PBEsol+DMFT run on ScNiSn (P-62m), (10-10) face, 6.2 Å thick layer finished: Sommerfeld constant = 6.789 mJ/(mol K²)
PBEsol+DMFT run on TaCr2AlC2 (P6_3/mmc) finished: Sommerfeld constant = 26.922 mJ/(mol K²)
PBEsol+DMFT run on CoAl2Cu (P4/mmm) finished: Sommerfeld constant = 9.804 mJ/(mol K²)
PBEsol+DMFT run on Zr3NbC2N2 (P-6m2) finished: Sommerfeld constant = 8.128 mJ/(mol K²)